Simulation summary

## CaAuInAl (space group #12)
r2SCAN meta-GGA results
stiffness coefficient c$_{44}$: 61.1 GPa
stiffness coefficient c$_{55}$: 46.4 GPa
stiffness coefficient c$_{66}$: 34.3 GPa
stiffness coefficient c$_{15}$: -4.5 GPa
stiffness coefficient c$_{25}$: 3.6 GPa
stiffness coefficient c$_{35}$: 0.7 GPa

## calcium manganese diphosphate (space group No. 2)
r²SCAN+U results
stiffness coefficient c$_{24}$: 3.7 GPa
stiffness coefficient c$_{25}$: -2.4 GPa
stiffness coefficient c$_{26}$: -24.4 GPa
stiffness coefficient c$_{34}$: 17.8 GPa
stiffness coefficient c$_{35}$: 1.2 GPa
stiffness coefficient c$_{36}$: 6.7 GPa